Simulation summary

| crystal | space group | system | method | heat of formation [eV/atom] | lab value |
|---|---|---|---|---|---|
| HoIr | Pm-3m | - | LDA | -0.86 | formation enthalpy -161 kJ/mol, or -0.836 eV/atom (298 K, high temperature calorimetry) |
| BiPt8Ca3 | R3m, #160 | - | r2SCAN | -0.80 | - |
| MoWO6 | P-1 | - | r²SCAN+rVV10 | -2.18 | - |
| GaPt6Ni8 | P-1, #2 | - | r2SCAN | -0.16 | - |
| Bi2Te2S | R3m, #160 | - | r²SCAN+rVV10 | -0.29 | - |
| Nb3W3Mn7 | R3m | - | r2SCAN | 0.02 | - |
| MgHg5S3Se3 | P3m1, #156 | - | N12 | -0.28 | - |
| Pt4Rh4V | I4/mmm, #139 | - | PBEsol | -0.29 | - |
| Hg3Se2Br2 | C2/m, #12 | - | rev-vdW-DF2 | -0.33 | - |
| Na5GeAs3 | P21/c, #14 | - | r2SCAN | -0.52 | - |
| NbBO4 | I41/amd | - | r2SCAN | -2.80 | - |
| Ag5TeO5 | C2/m, #12 | - | r2SCAN | -0.44 | - |
| SnInF6 | R-3, #148 | - | r2SCAN | -2.59 | - |
| Be5Pt3Ti4 | Amm2, #38 | - | r2SCAN | -0.65 | - |
| In4NiCuAg2 | P-6m2, #187 | superlattice with a 1 + 1 repeat | MACE-MPA-0 (machine-learned potential) | 0.07 | - |
| Cd3HgTe4 | Pmm2 | - | LDA | -0.31 | - |